Calculated properties

Within r2SCAN+D3(BJ)+SOC, Ge₃La₄Se₃Y₂ [No. 12] (remark: doubtful: it includes the strain energy of another functional's geometry) is found to have a formation energy of -1.66 eV per atom.